At the the study of a defect (r2SCAN, along one configuration coordinate) level, a Sb dopant on a Ti site in NZP-type BaTi₄(PO₄)₆ shows a width of the defect's emission band at half its height, at 300 K of 0.76 eV and a defect's Huang-Rhys factor of 8.0.

At the the study of a defect (r2SCAN+rVV10, along one configuration coordinate) level, P on Se's site in Mg4Se3S (R3m) shows a width of the defect's emission band at half its height, at 300 K of 0.43 eV and a defect's Huang-Rhys factor of 15.7.